DFT results

compound	functional	remark	result
β-Al₀.₇₅Ga₁.₂₅O₃/β-Al₀.₇₅In₀.₅Ga₀.₇₅O₃ interface (substrate: β-Ga₂O₃(−201))	a dielectric-dependent hybrid with spin–orbit coupling	this method failed a lab check: barrier for holes	barrier height for holes going from β-Al₀.₇₅Ga₁.₂₅O₃ to β-Al₀.₇₅In₀.₅Ga₀.₇₅O₃ -0.403 eV
Si₀.₀₉₃₇₅Ge₀.₉₀₆₂₅/Al₀.₈₇₅Ga₀.₁₂₅As₀.₈₁₂₅P₀.₁₈₇₅ interface (substrate: Ge(110))	HSE06 with spin–orbit coupling	-	barrier height for holes going from Si₀.₀₉₃₇₅Ge₀.₉₀₆₂₅ to Al₀.₈₇₅Ga₀.₁₂₅As₀.₈₁₂₅P₀.₁₈₇₅ 1.200 eV; calculated band gap Eg of Si₀.₀₉₃₇₅Ge₀.₉₀₆₂₅ 0.749 eV; calculated band gap Eg of Al₀.₈₇₅Ga₀.₁₂₅As₀.₈₁₂₅P₀.₁₈₇₅ 1.978 eV
InAs₀.₁₂₅P₀.₇₅Sb₀.₁₂₅/Hg₀.₁₈₇₅Zn₀.₆₈₇₅Mg₀.₁₂₅Se interface (substrate: InP(110))	HSE06 with spin–orbit coupling	-	barrier height for holes going from InAs₀.₁₂₅P₀.₇₅Sb₀.₁₂₅ to Hg₀.₁₈₇₅Zn₀.₆₈₇₅Mg₀.₁₂₅Se 0.798 eV; calculated band gap Eg of InAs₀.₁₂₅P₀.₇₅Sb₀.₁₂₅ 0.847 eV; calculated band gap Eg of Hg₀.₁₈₇₅Zn₀.₆₈₇₅Mg₀.₁₂₅Se 1.587 eV
germanium/magnesium sulfide interface (substrate: MgS(110))	HSE06 with spin–orbit coupling	-	barrier height for holes going from Ge to MgS 3.323 eV; calculated band gap Eg of Ge 0.713 eV; calculated band gap Eg of MgS 4.539 eV